HfZrRh (Cmcm); r²SCAN; energy above hull: 15 meV/atom; cohesive energy: 6.45 eV/atom; states at Fermi level: 0.69 per eV per atom; unenhanced Sommerfeld coefficient: 4.86 mJ/(mol K²); density: 10.91 g/cm³; formation energy with spin-orbit coupling: -0.621 eV/atom
ZrTiGe (I4/mmm), (001) surface, 7.4 Å film; PBEsol+DMFT; electronic heat capacity coefficient γ: 9.552 mJ/(mol K²)
La6Co2Cu (Immm); r²SCAN; energy above hull: 52 meV/atom; cohesive energy: 4.13 eV/atom; states at Fermi level: 0.79 per eV per atom; unenhanced Sommerfeld coefficient: 16.74 mJ/(mol K²); density: 6.82 g/cm³
Y2Co2Cu (Immm); PBEsol+DMFT; electronic heat capacity coefficient γ: 16.565 mJ/(mol K²)
Pt2InBi (P-6m2); r2SCAN, harmonic; ratio of the lowest phonon gap's upper edge to its lower (1 if there is no gap) by r2SCAN: 1; zero-point energy by r2SCAN: 18.9 meV per atom; vibrational entropy at 298 K by r2SCAN: 179.6 J/(mol K)
Ti3GaC4 (Pm-3m); r2SCAN, harmonic, at constant volume; harmonic heat capacity at 298 K by r2SCAN: 146.4 J/(mol K)
LiLa2SbO6 (P21/c); r²SCAN; isochoric heat capacity (50 K): 35 J/(mol K); isochoric heat capacity (100 K): 88 J/(mol K); isochoric heat capacity (200 K): 162 J/(mol K); isochoric heat capacity (298 K): 199 J/(mol K); isochoric heat capacity (600 K): 234 J/(mol K); isochoric heat capacity (1000 K): 244 J/(mol K)
Co6Be5Ge (Cmmm); r²SCAN; energy above hull: 3 meV/atom; cohesive energy: 4.46 eV/atom; states at Fermi level: 0.48 per eV per atom; unenhanced Sommerfeld coefficient: 13.7 mJ/(mol K²); density: 7.22 g/cm³
MoPd9Ag2 (P4/mmm); r²SCAN; energy above hull: 42 meV/atom; cohesive energy: 4.07 eV/atom; states at Fermi level: 0.87 per eV per atom; unenhanced Sommerfeld coefficient: 24.6 mJ/(mol K²); density: 11.51 g/cm³
C6H9N3S3 (P63/m); r2SCAN+rVV10; vibrational entropy (50 K): 29 J/(mol K); vibrational entropy (100 K): 86 J/(mol K); vibrational entropy (200 K): 183 J/(mol K); vibrational entropy (298 K): 260 J/(mol K); vibrational entropy (600 K): 456 J/(mol K); vibrational entropy (1000 K): 649 J/(mol K)
ScNiB4 (Pbam); r²SCAN; energy above hull: 0.0 meV/atom; cohesive energy: 6.18 eV/atom; states at Fermi level: 0.30 per eV per atom; unenhanced Sommerfeld coefficient: 4.20 mJ/(mol K²); density: 4.66 g/cm³
SrO2 (I4/mmm), temperature: 300; self-consistent phonons (a learned potential corrected by r2SCAN, on DFT's structure as the potential relaxed it when warm); vibrational entropy at 300 K by SCPH in a potential corrected to r2SCAN: 79.5 J/(mol K); temperature from which it is stable by SCPH in a potential corrected to r2SCAN: 0.0 K; anharmonicity σ, without zero-point motion, at 300 K by SCPH in a potential corrected to r2SCAN: 0.44; vs expt.: standard entropy = 54 J/(mol K)
BaCuPuO5 (C2/c); r²SCAN; energy above hull: 147 meV/atom; cohesive energy: 5.24 eV/atom; states at Fermi level: 0.09 per eV per atom; unenhanced Sommerfeld coefficient: 1.60 mJ/(mol K²); density: 6.93 g/cm³; formation energy with spin-orbit coupling: -2.384 eV/atom
ordered Sr0.5Ca0.5Ga2O4 (Imm2); r²SCAN; vibrational entropy (50 K): 13.3 J/(mol K); vibrational entropy (100 K): 44.1 J/(mol K); vibrational entropy (200 K): 103.6 J/(mol K); vibrational entropy (298 K): 151.9 J/(mol K); vibrational entropy (600 K): 256.9 J/(mol K); vibrational entropy (1000 K): 341.6 J/(mol K)
TaV2Ir (P42/mmc); r²SCAN; energy above hull: 83 meV/atom; cohesive energy: 6.58 eV/atom; states at Fermi level: 0.51 per eV per atom; unenhanced Sommerfeld coefficient: 4.84 mJ/(mol K²); density: 13.34 g/cm³; formation energy with spin-orbit coupling: -0.488 eV/atom
LaGaN2 (Pna21); a learned potential, harmonic, at constant volume, on a structure that the potential relaxed and DFT didn't; harmonic heat capacity at 298 K by a learned potential: 79.2 J/(mol K)
Ti3SnN (Cmcm); PBEsol+DMFT at 600 K with a fixed double counting; magnetic ions' share of the states at the poorer edge of the gap by DMFT, taken as 0 if there is no gap or a wide band sets it: 0.00 %; electronic heat capacity coefficient by DMFT: 9.85 mJ/(mol K²)
Li4Mn2Ti3V3O16 (P1); a learned potential, harmonic, at constant volume, without any electrons' part, on a structure that the potential relaxed and DFT didn't; harmonic heat capacity at 298 K by a learned potential: 507 J/(mol K)
TaMoFe4 (F-43m); r²SCAN; energy above hull: 77 meV/atom; cohesive energy: 5.37 eV/atom; states at Fermi level: 0.55 per eV per atom; unenhanced Sommerfeld coefficient: 7.80 mJ/(mol K²); density: 10.47 g/cm³; formation energy with spin-orbit coupling: 0.005 eV/atom
BaSb2O4 (C2/m); r2SCAN+rVV10; isochoric heat capacity (50 K): 41.3 J/(mol K); isochoric heat capacity (100 K): 80.5 J/(mol K); isochoric heat capacity (200 K): 123.2 J/(mol K); isochoric heat capacity (298 K): 144.2 J/(mol K); isochoric heat capacity (600 K): 165.2 J/(mol K); isochoric heat capacity (1000 K): 170.8 J/(mol K)
Ti3GeN2 (P63/mmc); PBEsol+DMFT; electronic heat capacity coefficient γ: 7.536 mJ/(mol K²)
chalcopyrite BeGeAs2; r²SCAN; isochoric heat capacity (50 K): 19.2 J/(mol K); isochoric heat capacity (100 K): 45.2 J/(mol K); isochoric heat capacity (200 K): 73.2 J/(mol K); isochoric heat capacity (298 K): 84.8 J/(mol K); isochoric heat capacity (600 K): 95.6 J/(mol K); isochoric heat capacity (1000 K): 98.0 J/(mol K)
YHfRu2 (P4/mmm); r²SCAN; energy above hull: 60 meV/atom; cohesive energy: 6.31 eV/atom; states at Fermi level: 0.37 per eV per atom; unenhanced Sommerfeld coefficient: 3.52 mJ/(mol K²); density: 10.82 g/cm³; formation energy with spin-orbit coupling: -0.546 eV/atom
Ba2MgAg4Ga3 (P-4m2); r²SCAN; energy above hull: 76 meV/atom; cohesive energy: 2.86 eV/atom; states at Fermi level: 0.69 per eV per atom; unenhanced Sommerfeld coefficient: 16.3 mJ/(mol K²); density: 6.49 g/cm³
ordered MgGe0.5Si0.5N2 (Pmn21); r²SCAN; isochoric heat capacity (50 K): 3.6 J/(mol K); isochoric heat capacity (100 K): 16.4 J/(mol K); isochoric heat capacity (200 K): 44.4 J/(mol K); isochoric heat capacity (298 K): 64.0 J/(mol K); isochoric heat capacity (600 K): 87.6 J/(mol K); isochoric heat capacity (1000 K): 95.2 J/(mol K)
ZrRuFeSn (P42/mmc); PBEsol+DMFT; electronic heat capacity coefficient γ: 1.608 mJ/(mol K²)
La4CoGa2 (P21/m); r²SCAN; energy above hull: 79 meV/atom; cohesive energy: 4.09 eV/atom; states at Fermi level: 0.64 per eV per atom; unenhanced Sommerfeld coefficient: 10.57 mJ/(mol K²); density: 6.48 g/cm³
Ca2PdZn7 (P-4m2); r²SCAN; energy above hull: 48 meV/atom; cohesive energy: 2.18 eV/atom; states at Fermi level: 0.38 per eV per atom; unenhanced Sommerfeld coefficient: 9.0 mJ/(mol K²); density: 5.80 g/cm³
Au2UI8 (P-1); r2SCAN+rVV10; energy above hull: 39 meV/atom; cohesive energy: 2.76 eV/atom; states at Fermi level: 0.09 per eV per atom; unenhanced Sommerfeld coefficient: 2.4 mJ/(mol K²); density: 6.44 g/cm³; formation energy with spin-orbit coupling: -0.470 eV/atom
TlCu3In6SiTe13 (P1); r2SCAN+rVV10, harmonic; ratio of the lowest phonon gap's upper edge to its lower (1 if there is no gap) by r2SCAN: 1.07; zero-point energy by r2SCAN: 21.3 meV per atom; vibrational entropy at 298 K by r2SCAN: 1094 J/(mol K)
InAl2SbAs2 (P3m1); PET-OMAD-S (machine-learned potential); lowest optical phonon at the zone centre (negative if imaginary): 44.49 cm⁻¹; mean linear thermal expansion coefficient at 300 K: 3.876 10⁻⁶/K; thermal expansion coefficient across the c axis at 300 K: 2.792 10⁻⁶/K; thermal expansion coefficient along the c axis at 300 K: 6.045 10⁻⁶/K; mean Grüneisen parameter at 300 K: 0.454; heat capacity at constant pressure at 300 K: 138.06 J/(mol K)
Co2VGa (P4/mmm); r²SCAN; energy above hull: 93 meV/atom; cohesive energy: 4.47 eV/atom; states at Fermi level: 0.48 per eV per atom; unenhanced Sommerfeld coefficient: 4.52 mJ/(mol K²); density: 8.35 g/cm³